| Crystal | Space group | Method | Result |
|---|---|---|---|
| AuCNS | R3m | PET-OMAD-S (machine-learned potential) | unit cell volume (hexagonal axes) 249.0 Å³; number of formula units Z 3 |
| Ti$_2$Nb$_5$ | R$\bar{3}$m | MACE-MPA-0 (machine-learned potential) | unit cell volume (hexagonal axes, Z = 3) 375.6 Å³ |